Calculated properties

r2SCAN+rVV10 predicts that In(001)/monoclinic HfO₂(111̄) (remark: this method failed a lab check: work of separation) has a work of separation per unit area of 0.60 J m⁻².

r2SCAN+rVV10 gives Ru(0001) on ZnO(10−10) (wurtzite structure) (remark: this method failed a lab check: a work of adhesion's change between two substrates) an interface separation energy of 1.95 J m⁻², an interfacial work of adhesion (bounded above by 2γ of the metal) of 1.95 J m⁻² and a Young contact angle θY of 114 °.